First-principles data

r2SCAN run on monoclinic Ga2 Ge2 O8 Sr1 (space group P2_1/c) finished: K/G = 2.42, longitudinal acoustic velocity = 5.03 km/s, transverse elastic wave velocity v_t = 2.59 km/s, average elastic wave velocity v_m = 2.90 km/s, θ_D = 353 K, minimum lattice thermal conductivity = 0.94 W/(m·K)